Simulation summary

We ran PBEsol on Sb2TaVO8 in Cm, no. 8 and found that its unit cell volume is 310.3 Å³ and its number of atoms in the cell is 24. When K2AgBSe4 in P-1 is calculated with PBE, the conventional cell volume (16 atoms) is 561.9 Å³ and the volume per atom is 35.12 Å³. We ran revPBE on CaTe2O5 in P21/c, no. 14 and found that its unit-cell volume (32 atoms) is 630.7 Å³. We ran PBE on tetragonal GaAgS2 and found that its unit cell volume (16 atoms) is 354.2 Å³. When AlZnCo2Rh2Ti2 in P-4m2, no. 115 is calculated with SevenNet-0 (machine-learned potential), the unit-cell volume (Z = 1) is 108.1 Å³. We ran HSE06+D3 on TiHf2S4Se2 in P3m1, no. 156 and found that its unit cell volume is 203.4 Å³ and its number of formula units Z is 1. When nitratine (NaNO3) is calculated with PET-MAD-S 1.6 (machine-learned potential), the unit cell volume (hexagonal axes, 30 atoms) is 365.1 Å³. We ran r²SCANh on ZnAl2S4 in P21 and found that its conventional cell volume is 348.2 Å³ and its number of formula units Z is 2. We ran LDA on TiZrCl8 in P2, no. 3 and found that its conventional cell volume is 233.1 Å³, its number of formula units Z is 1 and its volume per atom is 23.31 Å³. When Sn2TiZrBa4O12 in I4/mmm, no. 139 is calculated with PBEsol, the unit cell volume is 555.0 Å³ and the number of formula units Z is 2. We ran r2SCAN on Mg4PoSe3 in R-3m, no. 166 and found that its unit cell volume (hexagonal axes) is 539.3 Å³ and its number of atoms in the cell is 24. When Ho3Pt4 in R-3 is calculated with r2SCAN, the unit cell volume (hexagonal axes) is 840.0 Å³ and the number of atoms in the cell is 42. We ran r2SCAN on W2Ta2C3N in Cmm2, no. 35 and found that its unit cell volume (Z = 2) is 172.2 Å³ and its volume per atom is 10.76 Å³. We ran HSE06 on SrPbScBiO6 in R3 and found that its unit cell volume (hexagonal axes, Z = 3) is 419.7 Å³ and its volume per atom is 13.99 Å³. When NiAs-type AlAs is calculated with r2SCAN, the volume of the unit cell is 72.24 Å³, the number of atoms in the cell is 4 and the volume per atom is 18.06 Å³. When Ga5N2PSbAs in Cm, no. 8 is calculated with SevenNet-l3i5 (machine-learned potential), the unit-cell volume (20 atoms) is 368.0 Å³.